Calculated properties

Compound & Space group & Case & Method & Result & measured \\
\hline
Sc4SbTeSe2 & P2/m, No. 10 & - & r²SCAN & product of resistivity and electron mean free path along the least favourable axis 27.7 ×10⁻¹⁶ Ω m² & - \\
GaN & - & - & r²SCAN & phonon thermal conductivity κph in the direction where it is highest, from the Boltzmann equation with r2SCAN at room temperature 231.69 W/mK; increase in κL from natural abundance to isotopically pure at room temperature in r2SCAN 36.8 % & - \\
ZrCaCl6 & P-31c, No. 163 & - & r²SCAN + SOC & VB spin splitting 0.00 meV; linear-in-k valence-band spin-splitting parameter 0.00 eV Å; energy separation of the spin-split conduction bands 0.00 meV; spin-splitting coefficient αCB 0.00 eV Å & - \\
HgZnNiF6 & P-31c & - & r²SCAN+U & paramagnetic Curie temperature θp -1.9 K & - \\
Ca3AlN3 & P4/mmm & +2% uniaxial strain along [001] & HSE & frequency of the lowest Γ-point optical mode (negative values denote imaginary frequencies) 112.8 cm^-1 & - \\
C14 Be2W & P6_3/mmc, No. 194 & (0001)-oriented surface, outermost layer W, subsurface Be & r²SCAN & work function φ 4.17 eV & - \\
rock-salt TiC & Fm-3m & (110) surface, ending in half a plane of TiC over TiC & r²SCAN & work function φ 4.18 eV & work function = 3.7 eV ((110) face) \\
ordered AgGaTe0.5Se1.5 & C2, No. 5 & p-type carriers & HSE06 + SOC & max. power factor/τ (Seebeck magnitude ≥ 100 μV/K, T = 300 K) 4.9 ×10¹⁰ W/(m K² s) & - \\
Ag2PdCr2S6 & C2/m & at 600 K & r²SCAN & heat-carrier mean free path (median) 8.5 nm; median velocity of the phonons responsible for heat conduction 2.5 km s⁻¹; thermal-conductivity-weighted median phonon lifetime 3.3 ps & - \\
Nb2VO6 & P42/mnm & - & r²SCAN+U+rVV10 & theoretical density 5.36 g/cm^3; energy above the lowest-energy combination of other phases -20 meV atom⁻¹ & - \\
Ti2YSr3O9 & P-3m1, No. 164 & - & r²SCAN & electric field gradient Vzz at Y -6.77 ×10²¹ V/m²; EFG asymmetry parameter η at the Y site 0.00; electric field gradient Vzz at Ti 0.89 ×10²¹ V/m²; EFG asymmetry parameter η at the Ti site 0.00; Ti NQCC (absolute value) 5.33 MHz; highest ν_NQR(Ti) 1.14 MHz & - \\
AgTi2ZrC & P4/mmm, No. 123 & - & r²SCAN & Ti NQCC (absolute value) 75.3 MHz; highest ν_NQR(Ti) 16.1 MHz; electric field gradient Vzz at Ag 0.63 ×10²¹ V/m²; EFG asymmetry parameter η at the Ag site 0.00; electric field gradient Vzz at C 0.17 ×10²¹ V/m²; EFG asymmetry parameter η at the C site 0.00 & - \\